## tetragonal Bi2O2Te (space group I4/mmm), S atom occupying a Te lattice site, site fraction 1/5
DFT-PBEsol results
a-axis lattice constant: 3.941 Å
length of lattice vector c: 12.62 Å
average distance from the impurity site to the 22 nearest atoms: 3.698 Å
relative change in volume per atom: -1.352 %

## orthorhombic Cs2CO3 (space group Pnma), conduction electrons
r²SCAN + spin-orbit coupling results
S (900 K, doping 1e+18 cm⁻³): -568 uV/K
S (900 K, doping 1e+19 cm⁻³): -371 uV/K
S (900 K, doping 1e+20 cm⁻³): -184 uV/K